{"formula": "hexagonal GaIn2Mg3Ba3", "sg": "P-62m, hexagonal", "case": "under biaxial strain of +1% in the (11-20) plane", "xc": "SevenNet-0 (machine-learned potential)", "volume [Å³/atom]": 33.3}
{"formula": "Na2ZnS2", "sg": "Ibam", "xc": "DFT (r2SCAN)", "bulk modulus [GPa]": 36}
{"formula": "Ba2CaPt7B2", "sg": "R-3m", "xc": "DFT (r2SCAN)", "mean Bader charge (Ba) [e]": 1.23, "mean Bader charge (Ca) [e]": 1.46, "mean Bader charge (Pt) [e]": -0.66, "mean Bader charge (B) [e]": 0.37}
{"formula": "Ba3Sc4O9", "sg": "R-3m", "xc": "DFT (r2SCAN)", "remark": "has imaginary modes; without LO-TO splitting", "highest zone-center phonon frequency [cm-1]": 728}
{"formula": "Na2Zn(SeO4)2·2H2O", "sg": "P-1", "xc": "r²SCAN shifted to the HSE06 gap", "onset of direct absorption at 1 per μm [eV]": 6.09, "calculated onset above band gap [eV]": 0.64, "onset of direct absorption at 10 per μm [eV]": 6.75, "direct absorption at 589 nm [per μm]": 0.00, "efficiency of an ideal solar cell 0.5 μm thick by direct absorption [%]": 0.0}
{"formula": "rhombohedral RhBO3", "sg": "R-3c, rhombohedral", "case": "temperature: 300 K", "xc": "DFT (r2SCAN)", "frequency below which heat is carried in 100 nm grains (50%) [cm-1]": 154, "frequency below which heat is carried in 100 nm grains (90%) [cm-1]": 284}
{"formula": "triclinic C10H10AgN3O5", "sg": "P-1, triclinic", "xc": "hybrid DFT (HSE06)", "calculated band gap [eV]": 3.92}
{"formula": "tetragonal Rh2SrGeSi", "sg": "I4mm, tetragonal", "xc": "DFT (r2SCAN)", "elastic constant (C11) [GPa]": 212, "elastic constant (C12) [GPa]": 86.3, "elastic constant (C13) [GPa]": 53.5, "elastic constant (C33) [GPa]": 92.0, "elastic constant (C44) [GPa]": 70.8, "elastic constant (C66) [GPa]": 101}
{"formula": "monoclinic CuLiO2", "sg": "P2_1/c, monoclinic", "xc": "hybrid DFT (HSE06)", "calculated least direct gap [eV]": 2.51}
{"formula": "cubic Mn4ZnAgSe8", "sg": "F-43m, cubic", "xc": "DFT (r2SCAN)", "remark": "without scattering by electrons or spins; metallic, and in good metals electrons carry most of the heat; the lattice part leaves out scattering by electrons, so may be too high", "lattice thermal conductivity along a at 300 K by the Boltzmann equation in r2SCAN [W/(m K)]": 2.31, "lattice thermal conductivity along b at 300 K by the Boltzmann equation in r2SCAN [W/(m K)]": 2.31, "lattice thermal conductivity along c at 300 K by the Boltzmann equation in r2SCAN [W/(m K)]": 2.31, "mean lattice thermal conductivity with one isotope of each element at 300 K by the Boltzmann equation in r2SCAN [W/(m K)]": 2.33, "lattice thermal conductivity in its best direction at 300 K by the Boltzmann equation in r2SCAN [W/(m K)]": 2.31}
{"formula": "orthorhombic ordered Ba0.5Sr0.5O2", "sg": "Pmmn, orthorhombic", "case": "(2,2) superlattice", "xc": "r²SCAN+D3(BJ)-ATM", "static dielectric constant": 10.1}
{"formula": "tetragonal PdZrHf", "sg": "P4/mmm, tetragonal", "xc": "DFT (r2SCAN)", "remark": "metallic, and in good metals electrons carry most of the heat", "bulk over shear modulus": 2.49, "longitudinal sound speed [km/s]": 4.45, "transverse sound speed [km/s]": 2.28, "mean sound speed [km/s]": 2.55, "Debye temperature [K]": 282, "minimum lattice thermal conductivity [W/(m K)]": 0.69}
{"formula": "cubic ScLa3O", "sg": "Pm-3m, cubic", "case": "(221) facet", "xc": "r²SCAN+rVV10", "surface energy [J/m2]": 1.22}
{"formula": "monoclinic ordered Sn2Se0.5S2.5", "sg": "C2/m, monoclinic", "xc": "r²SCAN+rVV10", "elastic constant (C11) [GPa]": 91.4, "elastic constant (C12) [GPa]": 22.2, "elastic constant (C13) [GPa]": 13.5, "elastic constant (C22) [GPa]": 92.9, "elastic constant (C23) [GPa]": 35.1, "elastic constant (C33) [GPa]": 41.9}
{"formula": "orthorhombic MnY2C2", "sg": "Pnma, orthorhombic", "xc": "DFT (r2SCAN)", "resistivity times mean free path along worst axis [×10⁻¹⁶ Ω m²]": 147}
{"formula": "Na3Co(CO3)2Cl", "sg": "Fd-3", "xc": "r²SCAN+U", "highest phonon frequency [cm-1]": 1546, "mean phonon frequency [cm-1]": 457, "Debye temperature of the mean phonon frequency [K]": 877, "widest phonon gap [cm-1]": 348, "zero point energy [meV/atom]": 85.1, "isochoric specific heat at 298 K [J/(g K)]": 0.808}
{"formula": "tetragonal Ca2Rb3F7", "sg": "I4/mmm, tetragonal", "xc": "DFT (r2SCAN)", "distance to the next valence band [eV]": 0.00}
{"formula": "rhombohedral ordered ScZr0.8Ti0.2CoNiAs2", "sg": "R3m, rhombohedral", "xc": "DFT (r2SCAN)", "density [g/cm³]": 6.80, "energy above competing phases [meV/atom]": 65, "cohesive energy [eV/atom]": 5.05}
{"formula": "scheelite-type BaWO4", "sg": "I41/a", "case": "interstitial H", "xc": "r²SCAN with HSE06 band edges", "transition level above valence band (+1/-1) [eV]": 4.11, "transition level below conduction band (+1/-1) [eV]": 2.21}
{"formula": "tetragonal TiOF", "sg": "P4_12_12, tetragonal", "xc": "DFT (PBEsol)", "net magnetic moment [μB/atom]": 0.32}
{"formula": "monoclinic Pb3S2Se", "sg": "C2/c, monoclinic", "case": "(001)-plane biaxial strain: -2.4%, cell clamped out of plane", "xc": "PET-OMat-S (machine-learned potential)", "lowest optical phonon at the zone centre (negative if imaginary) [cm⁻¹]": 42.35}
{"formula": "tetragonal SnAl2Y", "sg": "P4/mmm, tetragonal", "xc": "DFT (r2SCAN)", "plasma frequency [eV]": 7.19, "rms Fermi velocity [×10⁵ m/s]": 9.85, "resistivity times mean free path [×10⁻¹⁶ Ω m²]": 10.1, "lowest plasma frequency [eV]": 6.94, "highest plasma frequency [eV]": 7.66, "resistivity times mean free path along best axis [×10⁻¹⁶ Ω m²]": 8.83}
{"formula": "monoclinic ZnAg2Cl5", "sg": "C2/c, monoclinic", "xc": "r²SCAN+rVV10", "plasma frequency [eV]": 1.10, "rms Fermi velocity [×10⁵ m/s]": 1.47, "resistivity times mean free path [×10⁻¹⁶ Ω m²]": 76.0, "lowest plasma frequency [eV]": 0.40, "highest plasma frequency [eV]": 1.77, "resistivity times mean free path along best axis [×10⁻¹⁶ Ω m²]": 35.6}
{"formula": "Ti3Sb on amorphous ZrO2", "xc": "r²SCAN with HSE06 band edges", "remark": "a learned potential made the glass; doubtful", "hole barrier [eV]": 4.15}